Calculated properties

MgSrBaAsP [Cmc2_1]
functional: r2SCAN
powder SHG coefficient: 8.86 pm/V
maximum SHG coefficient d for parallel pump and harmonic polarizations: 20.5 pm/V
Miller's rule coefficient Δ: 0.032 pm/V

AgC5O3NH4S [C2]
functional: r2SCAN
powder SHG coefficient: 1.05 pm/V
maximum SHG coefficient d for parallel pump and harmonic polarizations: 1.83 pm/V
Miller's rule coefficient Δ: 0.099 pm/V

In2CaAs2O7 [R32]
functional: r2SCAN
powder SHG coefficient: 1.99 pm/V
maximum SHG coefficient d for parallel pump and harmonic polarizations: 2.89 pm/V
Miller's rule coefficient Δ: 0.172 pm/V

Ca2YBiO6 [R3]
functional: r2SCAN
powder SHG coefficient: 6.24 pm/V
maximum SHG coefficient d for parallel pump and harmonic polarizations: 9.09 pm/V
Miller's rule coefficient Δ: 0.201 pm/V